First-principles data

InTe (Fm3̄m) (absolute temperature 300 K) was studied in r2SCAN+rVV10, where its frequency below which heat is carried (50%) equals 57 cm-1 and its frequency below which heat is carried (90%) equals 86 cm-1. SrYAgSe₂S (Cmcm) (absolute temperature 300 K) was studied in r²SCAN, where its frequency below which heat is carried (50%) equals 40 cm-1 and its frequency below which heat is carried (90%) equals 129 cm-1. black P (absolute temperature 300 K) was studied in r2SCAN+rVV10, where its frequency below which heat is carried (50%) equals 97 cm-1 and its frequency below which heat is carried (90%) equals 210 cm-1. Ca₂MgSbAs (Cmc2₁) (absolute temperature 600 K) was studied in r2SCAN+rVV10, where its frequency below which heat is carried (50%) equals 46 cm-1 and its frequency below which heat is carried (90%) equals 114 cm-1. Within r²SCAN, AgZnGaS₃ (Cm) (absolute temperature 300 K) is found to have a frequency below which heat is carried (50%) of 28 cm-1 and a frequency below which heat is carried (90%) of 107 cm-1. Hf(AsO4)F (C2/m) (at 600 K) was studied in r²SCAN, where its frequency below which heat is carried (50%) equals 60 cm-1 and its frequency below which heat is carried (90%) equals 325 cm-1. Mo2Se3S (P-6m2) (at 600 K) was studied in r2SCAN+rVV10, where its frequency below which heat is carried (50%) equals 80 cm-1 and its frequency below which heat is carried (90%) equals 139 cm-1. YIn(PO4)2 (I-4m2) (at 300 K) was studied in r²SCAN, where its frequency below which heat is carried (50%) equals 84 cm-1 and its frequency below which heat is carried (90%) equals 201 cm-1. Ca₃Al₂O₆ (I4/mmm) (absolute temperature 600 K) was studied in r²SCAN, where its frequency below which heat is carried (50%) equals 185 cm-1 and its frequency below which heat is carried (90%) equals 528 cm-1. CdO (P6₃/mmc) (absolute temperature 300 K) was studied in r²SCAN, where its frequency below which heat is carried (50%) equals 50 cm-1 and its frequency below which heat is carried (90%) equals 120 cm-1. half-Heusler ZrRuTe (absolute temperature 300 K) was studied in r²SCAN, where its frequency below which heat is carried (50%) equals 90 cm-1 and its frequency below which heat is carried (90%) equals 161 cm-1. Ba₂Gd₂Si₄O₁₃ (C2/c) (absolute temperature 300 K) was studied in r²SCAN, where its frequency below which heat is carried (50%) equals 46 cm-1 and its frequency below which heat is carried (90%) equals 177 cm-1.